[r2SCAN meta-GGA] Y2B5 in P21/c: volume of the unit cell (Z = 4) = 349.7 Å³
[PET-OMAD-S (machine-learned potential)] InAl3N3P in No. 6: volume of the unit cell (8 atoms) = 109.7 Å³
[MACE-MPA-0+D3(BJ) (machine-learned potential)] ordered Mg0.6Zn0.4O in No. 139: volume of the unit cell (20 atoms) = 192.2 Å³
[SOGGA] Pb4SnSe3Te2 in Cm: volume of the unit cell (Z = 2) = 588.6 Å³
[r2SCAN meta-GGA] Gd3ZnO in Pm-3m: volume of the unit cell (Z = 1) = 108.9 Å³, volume per atom = 21.79 Å³
[rVV10] Sc2H2FBr3 in No. 156: volume of the unit cell = 137.4 Å³, number of atoms in the cell = 8, volume per atom = 17.18 Å³
[GGA-PBEsol] IrInSn in No. 129: volume of the unit cell (6 atoms) = 126.8 Å³, volume per atom = 21.14 Å³
[r²SCAN+U] CaMn(SO4)2 in No. 12: volume of the unit cell = 310.6 Å³, number of formula units Z = 2
[PET-OMat-S+D3(BJ) (machine-learned potential)] In2GaN3 in Cmc21: volume of the unit cell (Z = 4) = 340.3 Å³, volume per atom = 14.18 Å³
[PBEsol+D3] ZnAlNO in No. 29: volume of the unit cell (Z = 4) = 174.7 Å³
[DFT-LDA] body-centered cubic V: volume of the unit cell (2 atoms) = 25.19 Å³
[GGA-PBEsol] Sc2InYN4 in C2/m: volume of the unit cell = 197.1 Å³, number of formula units Z = 2
[r²SCAN+rVV10] InGa3Te4 in Pm: volume of the unit cell = 762.7 Å³, number of atoms in the cell = 24
[r2SCAN meta-GGA] BaLaZnAmO5 in No. 69: volume of the unit cell = 1076 Å³, number of formula units Z = 8
[r2SCAN meta-GGA] RuNiAg5Al in No. 25: volume of the unit cell = 125.5 Å³, number of atoms in the cell = 8, volume per atom = 15.69 Å³
[rVV10] Be2Br3I in No. 1: volume of the unit cell = 170.4 Å³, number of formula units Z = 1
[r2SCAN meta-GGA] Zr3SiB5 in P-62m: volume of the unit cell (9 atoms) = 101.1 Å³
[GGA-PBE] Gd2MgPd2 in No. 127: volume of the unit cell = 230.8 Å³, number of atoms in the cell = 10
[vdW-DF-cx] ZrAuPb2 in No. 129: volume of the unit cell = 185.8 Å³, number of formula units Z = 2
[r2SCAN meta-GGA] Ti2CuZn5 in No. 139: volume of the unit cell (Z = 2) = 227.4 Å³
[r2SCAN meta-GGA] TiBeGa in No. 194: volume of the unit cell (12 atoms) = 158.3 Å³, volume per atom = 13.19 Å³
[HSE06 hybrid DFT] Mg2CdS3 in No. 36: volume of the unit cell = 565.2 Å³, number of atoms in the cell = 24, volume per atom = 23.55 Å³
[r2SCAN meta-GGA] Mg3PN in P21/m: volume of the unit cell = 178.0 Å³, number of formula units Z = 2
[revTPSS] NbZnGa2 in I4/mmm: volume of the unit cell = 122.4 Å³, number of formula units Z = 2